First-principles data

Q: What does r2SCAN give for ZrTiAs2Te2 (space group Imm2)?
A: The states at Fermi level with spin-orbit coupling is 0.10 per eV per atom.